Computed values

According to GGA-PBE, AlTa₂C MAX phase in No. 194 has a formation energy from the elements of -0.54 eV/atom.